Simulation summary

GGA-PBEsol predicts that Cu2Ni4Si3S9 (space group Imm2, #44) has a total spin moment of 0.00 μB/formula unit.
r²SCAN predicts that Mg2Ni3GaH2 (space group P4/mmm, #123) has a total spin moment of 0.00 μB/formula unit.
r²SCAN gives Li2Pt2Ti2O9 (space group P-3c1, #165) a total spin moment of 0.00 μB/formula unit.
r²SCAN+U predicts that FeNb2O6 (ferrous niobate) (space group C2/m, #12) has a total spin moment of 0.00 μB/formula unit.